* Ca2 Co1 Ir1 (R3m, rhombohedral): r2SCAN+rVV10 largest spin moment within a sphere 1.57 μB
* Be1 Cd3 S4 (P-43m, cubic), at 300 K: r2SCAN median free path (heat carriers) 110 nm, median speed (heat carriers) 2.2 km/s, median lifetime (heat carriers) 38 ps
* B2 Fe5 Ge1 (0 0 1) surface (I4/mcm, tetragonal): r2SCAN surface energy 1.79 J/m2
* VAu2 (Cmcm), -1.5% biaxial strain in the (001) plane: PBEsol+DMFT theoretical band gap 0.00 eV